Simulation summary

formula & space group & theory & remark & result \\
\hline
monoclinic MnGeO$_5$B & P2$_1$/c, no. 14 & r2SCAN+U & - & density 3.99 g/cm³; energy above competing phases 141 meV/atom \\
Ag5Se2F & Cm & r²SCAN & elastically unstable & density 7.89 g/cm³ \\
tetragonal RuMg$_2$Y$_2$ & I4/mmm, no. 139 & r2SCAN+rVV10 & - & density 4.60 g/cm³; energy above competing phases -8 meV/atom; cohesive energy 4.04 eV/atom; states at Fermi level 0.47 per eV per atom \\
rhombohedral SnPb$_4$TeS$_4$ & R3m, no. 160 & r²SCAN & - & density 7.21 g/cm³; energy above competing phases 29 meV/atom; cohesive energy 3.42 eV/atom \\